Simulation summary

DFT (r2SCAN) predicts that Ba1 O8 P2 Th1 in C2/c has a density of states effective mass for electrons of 28 m_e, a N_C (300 K) of 3.7e+21 per cm³, a ΔE to next CB of 0.00 eV, a hole effective mass of 6.3 m_e, a valence-band density-of-states effective mass of 6.9 m_e and an effective density of states in the valence band at 300 K of 4.6e+20 per cm³.
DFT (r2SCAN) gives Ni2 Rh1 in C2/c a worst-axis ρ_0λ of 9.20 ×10⁻¹⁶ Ω m² and a charge-current spin polarization P_j of 23 %.
DFT (r2SCAN) predicts that Ca1 Fe3 Si2 in P6₃/mmc has a bulk modulus B_0 of 96 GPa.
r2SCAN+rVV10 with HSE06 band edges predicts that V_S in Ge1 S2 Tl1 in Pnma (site 4c at 0.01 0.25 0.92, in the growth that favours it most) (remark: further charges may be stable; From another starting structure this defect rearranged the whole cell, so a lower form exists, its energies are upper limits, and its levels may be wrong) has a formation energy for E_F in the middle of the band gap of 0.53 eV.
DFT (r2SCAN) gives Am3 Nb1 O6 in P2₁/c an energy above the convex hull of 11 meV/atom, an atomisation energy per atom of 6.12 eV/atom, a ρ of 10.53 g/cc and a ΔE_f with SOC of -3.082 eV/atom.
DFT (r2SCAN) gives Co3 Ga1 in Pmmn an occupation n_3d per Co atom of 7.8, a cobalt 3d band centre (filled states only, Fermi level at zero) of -2.72 eV, an occupation n_4s per Ga atom of 1.3, a gallium 4s band centre (filled states only, Fermi level at zero) of -7.99 eV, an occupation n_4p per Ga atom of 2.8 and a gallium 4p band centre (filled states only, Fermi level at zero) of -4.29 eV.
DFT (r2SCAN) gives Zn2CrN3 in Cmc21 a magnetization M of 0.17 μB/atom.
DFT (r2SCAN) predicts that M'-type thulium orthotantalate(11-1) (outermost layer O, subsurface 2 O, from the bulk band edges) (remark: 4f levels left out) has a surface electron affinity (EA) of 3.05 eV.
DFT (r2SCAN) predicts that NbNiCu in P-6m2 has an imaginary dielectric function ε_2 (interband only) at 0.5 eV of 32, an imaginary dielectric function ε_2 (interband only) at 0.75 eV of 22, an imaginary dielectric function ε_2 (interband only) at 1 eV of 21, an imaginary dielectric function ε_2 (interband only) at 1.25 eV of 31, an imaginary dielectric function ε_2 (interband only) at 1.5 eV of 35 and an imaginary dielectric function ε_2 (interband only) at 2 eV of 26.
hybrid DFT (HSE06) gives Ba2 Pb1 Te3 in P-3m1 an atomic volume of 40.5 A^3/atom.
r2SCAN + SOC gives p-type transport in Al1 N1 O1 Zn1 in Pca2₁ a peak relaxation-time-normalized power factor at 300 K of 16 ×10¹⁰ W/(m K² s), a peak relaxation-time-normalized power factor at 600 K of 33 ×10¹⁰ W/(m K² s) and a peak relaxation-time-normalized power factor at 900 K of 45 ×10¹⁰ W/(m K² s).
r2SCAN+rVV10 gives MgHgTe2 in P-4m2 an in-plane (ab) hole effective mass of 0.62 m_e and an effective hole mass along the crystallographic c axis of 0.76 m_e.